Cd$_{3}$Te$_{2}$Se [Cc], point defect N$_\text{Te}$, Wyck. 4a, frac. coords. 0.38 0.25 0.64
functional: r2SCAN+rVV10 with HSE06 band edges
transition level above valence band (0/-1): 0.05 eV
transition level below conduction band (0/-1): 1.42 eV